Computed values

We ran GGA-PBEsol on Bi1 P1 Ti2 in #194 (in the unit cell of Ti2PSb) and found that its DOS near EF (about ±0.2 eV) is 0.389 states/eV per atom.
We ran r²SCAN+rVV10 shifted to the HSE06 gap on Ga2 P6 Sr5 in #55 and found that its calculated absorption edge offset above Eg is 0.80 eV, its energy at which direct absorption first reaches 10 per micrometre is 2.21 eV, its direct contribution to the absorption coefficient at 589 nm is 7.5 per μm and its ideal solar cell efficiency η (thickness L = 0.5 μm, direct absorption) is 14.0 %.
We ran HSE on Ag2MgSnSe4 in I-42m and found that its calculated minimum vertical gap between the valence and conduction bands is 1.02 eV.
We ran r²SCAN+U on Mg1 Mn1 O4 Sn1 in #74 and found that its formation energy is -2.31 eV atom⁻¹.
We ran r²SCAN on Cu2 F5 in #15 and found that its formation energy is -1.73 eV atom⁻¹.
When La2 Mg1 Ni2 in #127 is calculated with r²SCAN, the ε2 at 0.5 eV excluding the intraband (Drude) term is 91, the ε2 at 0.75 eV excluding the intraband (Drude) term is 53, the ε2 at 1 eV excluding the intraband (Drude) term is 42, the ε2 at 1.25 eV excluding the intraband (Drude) term is 33, the ε2 at 1.5 eV excluding the intraband (Drude) term is 30 and the ε2 at 2 eV excluding the intraband (Drude) term is 18.
When Cs2 H2 Pt1 in #139 is calculated with PET-OMat-S (machine-learned potential), the average volume per atom is 27.9 Å³/atom.
When F1 N2 Rb2 in #12 is calculated with r²SCAN shifted to the HSE06 gap, the static index of refraction (electronic only) is 2.34, the electronic contribution to the dielectric constant is 5.46, the long-wavelength Δn is 1.565, the birefringence at 589 nm is 2.839 and the energy at which direct absorption first reaches 1 per micrometre is 1.64 eV.